Within DFT-r2SCAN, HfPtSi2 in Cmcm, No. 63 is found to have a permittivity at 633 nm (ε1) of 0.64 and a permittivity at 633 nm (ε2) of 24.